Q: What does PET-OMAD-S (machine-learned potential) give for Ag2Al2STe2Se (C2)?
A: The unit-cell volume is 411.1 Å³, the number of atoms in the cell is 16 and the volume per atom is 25.69 Å³.

Q: What does r2SCAN+rVV10 give for Fe₃Co₇ (P4/mmm)?
A: The unit cell volume is 111.1 Å³ and the number of formula units Z is 1.

Task: estimate the DFT (r2SCAN) result for Zn₂Sn₃Ta₂O₁₃ (P2₁/c).
Answer: volume of the unit cell 931.2 Å³ and number of atoms in the cell 80

Task: estimate the DFT-PBE result for L10 NiFe (P4/mmm).
Answer: unit cell volume (Z = 1) 22.78 Å³

Q: What does mBEEF give for Mg₄LaGa₃ (P4/mmm)?
A: The unit cell volume (Z = 1) is 177.8 Å³.

Task: estimate the revPBE+D3(BJ) result for Si₂CO₂ (I-4m2).
Answer: cell volume V 105.1 Å³ and number of formula units Z 2

Task: estimate the GFN1-xTB (tight binding) result for Pd7In (I4/mmm).
Answer: unit cell volume 254.4 Å³ and number of formula units Z 2

Q: What does DFT (r2SCAN) give for MnPd₃Pt₄ (C2/m)?
A: The conventional cell volume (Z = 2) is 240.2 Å³.